DFT results

Within r²SCAN, V5Ge2As in I4/mcm is found to have an absorptive part of the interband relative permittivity at 3 eV of 13 and an absorptive part of the interband relative permittivity at 5 eV of 9.7.
Within r²SCAN, CuTi2Sb3 in P-4m2 is found to have an absorptive part of the interband relative permittivity at 0.5 eV of 34, an absorptive part of the interband relative permittivity at 0.75 eV of 30, an absorptive part of the interband relative permittivity at 1 eV of 25, an absorptive part of the interband relative permittivity at 1.25 eV of 22, an absorptive part of the interband relative permittivity at 1.5 eV of 20 and an absorptive part of the interband relative permittivity at 2 eV of 18.
Within r²SCAN, ScZnGaSn in Pmmm is found to have an absorptive part of the interband relative permittivity at 3 eV of 12 and an absorptive part of the interband relative permittivity at 5 eV of 9.1.
Mg2Pd3Ag in P-3m1 was studied in r²SCAN, where its absorptive part of the interband relative permittivity at 3 eV equals 7.7 and its absorptive part of the interband relative permittivity at 5 eV equals 4.0.
Pa3N4Se in P4/mmm was studied in r²SCAN, where its absorptive part of the interband relative permittivity at 3 eV equals 10 and its absorptive part of the interband relative permittivity at 5 eV equals 8.8.
Ga4Pt2Sr3 in C2/m was studied in r²SCAN, where its absorptive part of the interband relative permittivity at 0.5 eV equals 74, its absorptive part of the interband relative permittivity at 0.75 eV equals 31, its absorptive part of the interband relative permittivity at 1 eV equals 19, its absorptive part of the interband relative permittivity at 1.25 eV equals 18, its absorptive part of the interband relative permittivity at 1.5 eV equals 20 and its absorptive part of the interband relative permittivity at 2 eV equals 11.
Mg8Sb in I4/mmm was studied in r²SCAN, where its absorptive part of the interband relative permittivity at 0.5 eV equals 168, its absorptive part of the interband relative permittivity at 0.75 eV equals 81, its absorptive part of the interband relative permittivity at 1 eV equals 53, its absorptive part of the interband relative permittivity at 1.25 eV equals 33, its absorptive part of the interband relative permittivity at 1.5 eV equals 22 and its absorptive part of the interband relative permittivity at 2 eV equals 12.
Os2Lu2Si2C in C2/m was studied in r²SCAN, where its absorptive part of the interband relative permittivity at 3 eV equals 15 and its absorptive part of the interband relative permittivity at 5 eV equals 11.
Within r2SCAN+rVV10, IrLaCa2 in Cmcm is found to have an absorptive part of the interband relative permittivity at 3 eV of 11 and an absorptive part of the interband relative permittivity at 5 eV of 4.9.
Within r²SCAN, Ru2SrSb2 in I4/mmm is found to have an absorptive part of the interband relative permittivity at 3 eV of 8.5 and an absorptive part of the interband relative permittivity at 5 eV of 6.7.
W3Nb2Ta3 in Immm was studied in r²SCAN, where its absorptive part of the interband relative permittivity at 0.5 eV equals 71, its absorptive part of the interband relative permittivity at 0.75 eV equals 48, its absorptive part of the interband relative permittivity at 1 eV equals 21, its absorptive part of the interband relative permittivity at 1.25 eV equals 17, its absorptive part of the interband relative permittivity at 1.5 eV equals 18 and its absorptive part of the interband relative permittivity at 2 eV equals 21.
Within r²SCAN, RuHfC in P-62m is found to have an absorptive part of the interband relative permittivity at 3 eV of 20 and an absorptive part of the interband relative permittivity at 5 eV of 15.
NiMnCaP2 in I-4m2 was studied in r²SCAN, where its absorptive part of the interband relative permittivity at 3 eV equals 10 and its absorptive part of the interband relative permittivity at 5 eV equals 8.0.
Within r2SCAN+rVV10, GeTeSe in Pmm2 is found to have an absorptive part of the interband relative permittivity at 3 eV of 7.0 and an absorptive part of the interband relative permittivity at 5 eV of 9.1.
Al5PdSc6 in Cmmm was studied in r²SCAN, where its absorptive part of the interband relative permittivity at 0.5 eV equals 44, its absorptive part of the interband relative permittivity at 0.75 eV equals 31, its absorptive part of the interband relative permittivity at 1 eV equals 30, its absorptive part of the interband relative permittivity at 1.25 eV equals 27, its absorptive part of the interband relative permittivity at 1.5 eV equals 26 and its absorptive part of the interband relative permittivity at 2 eV equals 23.
GaMgY in P-62m was studied in r²SCAN, where its absorptive part of the interband relative permittivity at 0.5 eV equals 23, its absorptive part of the interband relative permittivity at 0.75 eV equals 33, its absorptive part of the interband relative permittivity at 1 eV equals 44, its absorptive part of the interband relative permittivity at 1.25 eV equals 40, its absorptive part of the interband relative permittivity at 1.5 eV equals 34 and its absorptive part of the interband relative permittivity at 2 eV equals 27.
ZnAuPtBa2 in P21/m was studied in r²SCAN, where its absorptive part of the interband relative permittivity at 3 eV equals 7.8 and its absorptive part of the interband relative permittivity at 5 eV equals 4.8.
CdNi4Li in F-43m was studied in r²SCAN, where its absorptive part of the interband relative permittivity at 3 eV equals 11 and its absorptive part of the interband relative permittivity at 5 eV equals 5.5.
Within r²SCAN, In2CuPd8 in C2/m is found to have an absorptive part of the interband relative permittivity at 0.5 eV of 66, an absorptive part of the interband relative permittivity at 0.75 eV of 59, an absorptive part of the interband relative permittivity at 1 eV of 39, an absorptive part of the interband relative permittivity at 1.25 eV of 29, an absorptive part of the interband relative permittivity at 1.5 eV of 25 and an absorptive part of the interband relative permittivity at 2 eV of 17.
Ba2PtAu in Amm2 was studied in r²SCAN, where its absorptive part of the interband relative permittivity at 0.5 eV equals 10, its absorptive part of the interband relative permittivity at 0.75 eV equals 6.4, its absorptive part of the interband relative permittivity at 1 eV equals 6.3, its absorptive part of the interband relative permittivity at 1.25 eV equals 5.9, its absorptive part of the interband relative permittivity at 1.5 eV equals 6.1 and its absorptive part of the interband relative permittivity at 2 eV equals 14.
Within r²SCAN, CaIr2Ga2 in I4/mmm is found to have an absorptive part of the interband relative permittivity at 3 eV of 12 and an absorptive part of the interband relative permittivity at 5 eV of 6.9.
Within r²SCAN, PdSc6Se3S2 in C2/m is found to have an absorptive part of the interband relative permittivity at 0.5 eV of 66, an absorptive part of the interband relative permittivity at 0.75 eV of 31, an absorptive part of the interband relative permittivity at 1 eV of 30, an absorptive part of the interband relative permittivity at 1.25 eV of 18, an absorptive part of the interband relative permittivity at 1.5 eV of 11 and an absorptive part of the interband relative permittivity at 2 eV of 6.9.
Within r²SCAN, Sn3IrLa in Pmn21 is found to have an absorptive part of the interband relative permittivity at 0.5 eV of 47, an absorptive part of the interband relative permittivity at 0.75 eV of 25, an absorptive part of the interband relative permittivity at 1 eV of 32, an absorptive part of the interband relative permittivity at 1.25 eV of 26, an absorptive part of the interband relative permittivity at 1.5 eV of 20 and an absorptive part of the interband relative permittivity at 2 eV of 20.
AlGa2Rh5 in Pbam was studied in r²SCAN, where its absorptive part of the interband relative permittivity at 0.5 eV equals 76, its absorptive part of the interband relative permittivity at 0.75 eV equals 71, its absorptive part of the interband relative permittivity at 1 eV equals 49, its absorptive part of the interband relative permittivity at 1.25 eV equals 40, its absorptive part of the interband relative permittivity at 1.5 eV equals 34 and its absorptive part of the interband relative permittivity at 2 eV equals 29.